Within MACE-MPA-0 (machine-learned potential), GaScY₆N₈ (P2/m, no. 10) (-1.5% biaxial strain in the (001) plane) is found to have an energy relative to the unstrained cell of 7.115 meV/atom and a mean in-plane stress, positive in tension of -5.657 GPa.

Within DFT (r2SCAN), GaCu₂ScO₄ (P3̄m1, no. 164) (+1.5% biaxial strain in the (0001) plane) is found to have an energy relative to the unstrained cell of 3.982 meV/atom and a mean in-plane stress, positive in tension of 3.760 GPa.

TiW₃Zr₂C₆ (P4mm, no. 99) (+2% biaxial strain in the (100) plane, other dimensions held) was studied in PET-OMat-S (machine-learned potential), where its energy relative to the unstrained cell equals 17.51 meV/atom and its mean in-plane stress, positive in tension equals 12.01 GPa.

Y₃MgN (Pm3̄m, no. 221) (-3% biaxial strain in the (001) plane) was studied in optB86b-vdW, where its energy relative to the unstrained cell equals 22.27 meV/atom and its mean in-plane stress, positive in tension equals -5.513 GPa.

Within SevenNet-0 (machine-learned potential), AuCuK₂Cl₆ (I4/mmm, no. 139) (+1% biaxial strain in the (001) plane) is found to have an energy relative to the unstrained cell of 0.366 meV/atom and a mean in-plane stress, positive in tension of 0.195 GPa.

AlBN₂ (Pc, no. 7) (+0.5% uniaxial strain along [001]) was studied in r²SCAN+rVV10, where its energy relative to the unstrained cell equals 0.331 meV/atom and its uniaxial stress, positive in tension equals 2.650 GPa.

Within GAM, In₃B₂As₅ (Imm2, no. 44) (+1.5% biaxial strain in the (100) plane) is found to have an energy relative to the unstrained cell of 4.463 meV/atom and a mean in-plane stress, positive in tension of 2.142 GPa.

B₂PAs (I4̄2d, no. 122) (-4.5% uniaxial strain along [110]) was studied in PET-MAD-S 1.6 (machine-learned potential), where its energy relative to the unstrained cell equals 28.11 meV/atom and its uniaxial stress, positive in tension equals -16.37 GPa.

TiHf₂Se₆ (R3̄, no. 148) (+1.5% biaxial strain in the (0001) plane) was studied in r²SCAN+D3(BJ), where its energy relative to the unstrained cell equals 4.897 meV/atom and its mean in-plane stress, positive in tension equals 2.106 GPa.

Within hybrid DFT (HSE06), Ni₂Y₇TeSe (Imm2, no. 44) (+1% uniaxial strain along [001]) is found to have an energy relative to the unstrained cell of 0.579 meV/atom and a uniaxial stress, positive in tension of 0.672 GPa.

MgZnGa2Al2O8 (Imm2) (-1% biaxial strain in the (001) plane) was studied in SevenNet-l3i5 (machine-learned potential), where its energy relative to the unstrained cell equals 1.428 meV/atom and its mean in-plane stress, positive in tension equals -2.254 GPa.

Within DFT (PBEsol), aluminium phosphide (AlP) (P4₂/mnm, no. 136) (+0.5% biaxial strain in the (100) plane) is found to have an energy relative to the unstrained cell of 0.361 meV/atom and a mean in-plane stress, positive in tension of 0.571 GPa.

Within DFT (PBEsol), Ga₂Ru (Fddd, no. 70) (+1.5% biaxial strain in the (001) plane) is found to have an energy relative to the unstrained cell of 5.109 meV/atom and a mean in-plane stress, positive in tension of 4.261 GPa.

zinc-blende magnesium selenide (+2.4% biaxial strain in the (111) plane) was studied in DFT (r2SCAN), where its energy relative to the unstrained cell equals 8.433 meV/atom and its mean in-plane stress, positive in tension equals 2.095 GPa.

Zr₂Hf₂S₃Se₅ (P3m1, no. 156) (+1.5% biaxial strain in the (0001) plane) was studied in r²SCAN+D3(BJ), where its energy relative to the unstrained cell equals 5.100 meV/atom and its mean in-plane stress, positive in tension equals 2.186 GPa.

Within DFT (LDA), Cu2CdSiS2Te2 (C2) (-1% uniaxial strain along [001]) is found to have an energy relative to the unstrained cell of 0.360 meV/atom and a uniaxial stress, positive in tension of -0.510 GPa.